Simulation summary

Q: What does r2SCAN give for Eu1 Hf1 N4 Zr2 in R-3m?
A: The total spin moment is 0.00 μB/formula unit.

Q: What does PBEsol give for Co1 Mn1 Ni6 in P4/mmm?
A: The total spin moment is 9.08 μB/formula unit.

Q: What does r2SCAN+D4 give for Cl1 Nb1 O4 in P21?
A: The total spin moment is 0.00 μB/formula unit.

Task: estimate the PBEsol result for Ti4 V3 in P21/m.
Answer: total spin moment 0.00 μB/formula unit

Task: estimate the r2SCAN result for Ba1 Ir2 Zn2 in I4/mmm.
Answer: total spin moment 0.00 μB/formula unit

Task: estimate the r2SCAN result for CuV4O11 in Cm.
Answer: total spin moment 1.00 μB/formula unit

Task: estimate the PBE result for Bi1 O4 Rb3 in P-421c.
Answer: total spin moment 0.00 μB/formula unit

Q: What does r2SCAN give for Al3 Cu1 Ni1 in P3m1?
A: The total spin moment is 0.00 μB/formula unit.

Task: estimate the LDA result for Ag1 Ir2 Mn9 N3 in P-3m1 (remark: another spin order may be lower).
Answer: total spin moment 24.77 μB/formula unit

Task: estimate the HSE06+D3 result for Cd3 Te4 Zn1 in I-42m.
Answer: total spin moment 0.00 μB/formula unit

Task: estimate the r2SCAN result for Fe10 Hf1 La1 in Pmmm.
Answer: total spin moment 23.63 μB/formula unit

Task: estimate the r2SCAN result for La2 Ni1 S1 in Cmcm.
Answer: total spin moment 0.00 μB/formula unit

Q: What does r2SCAN+rVV10 give for F1 La1 Se1 in P63/mmc?
A: The total spin moment is 0.00 μB/formula unit.

Q: What does BEEF-vdW give for Al1 Co1 Ru1 in I4mm (remark: another spin order may be lower)?
A: The total spin moment is 2.18 μB/formula unit.

Q: What does r2SCAN give for B4 Fe2 Zr1 in Immm (remark: another spin order may be lower)?
A: The total spin moment is 3.06 μB/formula unit.

Q: What does r2SCAN+rVV10 give for La4 Pt1 Se3 in Cmmm?
A: The total spin moment is 0.00 μB/formula unit.

Q: What does PBEsol+SOC give for Co3 Fe2 Pt1 in P4mm (remark: another spin order may be lower)?
A: The total spin moment is 11.15 μB/formula unit.

Task: estimate the r2SCAN+rVV10 result for CaN2 in Pa-3.
Answer: total spin moment 0.00 μB/formula unit

Task: estimate the r2SCAN+rVV10 result for La1 Ni1 Sb2 in P4/nmm.
Answer: total spin moment 0.00 μB/formula unit

Q: What does PBEsol give for Ag2 Al1 Sr2 in Fdd2?
A: The total spin moment is 0.00 μB/formula unit.

Task: estimate the r2SCAN+rVV10 result for Sb2 Sr1 in P21/m.
Answer: total spin moment 0.00 μB/formula unit

Q: What does BLYP give for Co1 Fe4 Ir1 Si2 in P-4m2?
A: The total spin moment is 9.77 μB/formula unit.

Q: What does r2SCAN+U+rVV10 give for K1 Mn2 Na1 O4 in P21?
A: The total spin moment is 0.00 μB/formula unit.

Task: estimate the r2SCAN result for Ac2 O6 Te1 in P321.
Answer: total spin moment 0.00 μB/formula unit